Calculated properties

According to r2SCAN meta-GGA, ordered Sr0.5Ca0.5Zn (P4/mmm, no. 123) has a mean interband ε2 from 800 to 2500 nm of 24.
At the r2SCAN+rVV10 level, amorphous silicon boron oxide (B/(Si+B) = 0.33) (remark: a learned potential made the glass) shows a harmonic heat capacity (500 K) of 1.03 J/(g K) and a harmonic heat capacity (600 K) of 1.11 J/(g K).
According to r2SCAN meta-GGA, Ni4P16W (C2/c, no. 15) has a bulk modulus of 139 GPa.
According to r2SCAN+rVV10, the 99Ru Mössbauer spectrum of RuOCl2 (Immm) has an isomer shift against Ru metal (Ru) of -0.30 mm/s, a quadrupole coupling (Ru) of -0.70 mm/s, a field gradient Vzz (Ru) of -9.00 ×10²¹ V/m² and a field gradient's asymmetry (Ru) of 0.18.
According to r2SCAN+rVV10, As2MgSe6Zr (R3, no. 146) has a density of 5.07 g/cm³, an energy above competing phases of 117 meV/atom and a cohesive energy of 3.73 eV/atom.
According to EAM (force field), TaW2 (P63/mmc, no. 194) has a shear modulus (Hill average) of 95.91 GPa, a Young's modulus (Hill average) of 253.3 GPa, an elastic constant C11 of 380.9 GPa, an elastic constant C12 of 165.3 GPa, an elastic constant C13 of 168.3 GPa and an elastic constant C33 of 354.3 GPa.
According to r2SCAN, with HSE06's ε∞, FeGaMgO4 (P4122, no. 91) has a static dielectric constant of 13.
At the HSE06 hybrid DFT level, Br6CdTe (C2/m, no. 12) shows a calculated band gap of 2.7 eV.
According to r2SCAN meta-GGA, Pb2Y2O7 (Fd-3m) has a field gradient Vzz (Pb) of 28.9 ×10²¹ V/m², a field gradient's asymmetry (Pb) of 0.00, a field gradient Vzz (Y) of -6.83 ×10²¹ V/m² and a field gradient's asymmetry (Y) of 0.00.
According to r2SCAN meta-GGA, Al2CdCo3 (P4/mmm, no. 123) has a density of 7.707 g/cm³, a mean distance to the nearest neighbour of 2.470 Å, a lattice constant a of 2.863 Å, a lattice constant c of 9.021 Å and a mean distance from the Cd site to its 14 nearest neighbours of 2.799 Å.
At the r2SCAN+SOC level, Br2CsHg (I-42m, no. 121) shows a valence spin splitting of 0.00 meV, a conduction spin splitting of 0.00 meV and a conduction spin splitting coefficient α of 0.06 eV Å.
At the GGA-PBEsol level, B4PAs2Sb (Pmm2) (-0.5% biaxial strain in the (100) plane) shows a lowest optical phonon at the zone centre (negative if imaginary) of 119.8 cm⁻¹, a mean lattice thermal conductivity at 300 K of 213.2 W/(m K) and a mean lattice thermal conductivity at 300 K with a single isotope of each element of 246.8 W/(m K).